Computed values

Task: estimate the Boltzmann equation in r²SCAN+U result for Nd7Mo7O30 in R-3 (temperature: 300) (remark: without scattering by spins).
Answer: isotropically averaged lattice contribution to the thermal conductivity at 300 K (DFT+U, r2SCAN functional) 1.80 W/m-K, minimum over directions of the lattice thermal conductivity κ_l at 300 K from Boltzmann transport using r2SCAN with a Hubbard U correction 1.79 W/m-K and κ_L,max/κ_L,min at 300 K from the r²SCAN+U phonon BTE 1.03